First-principles data

DFT-r2SCAN gives Na2MnSc2S6 (C2/m, #12) an electron m* at 9° relative to [101] of 1.8 m0, an electron m* (∥ b) of 1.8 m0 and an electron m* at 3° relative to [10−1] of 7.7 m0.